UCoNi in Imma, (101) surface by RPBE -> RPBE ΔE_ads(*C) 2.454 eV
CaZn2 in Imma, No. 74, (011) surface plane by RPBE (remark: relaxed again to a volume 9% larger than its try's) -> RPBE ΔE_ads(*C) 3.03 eV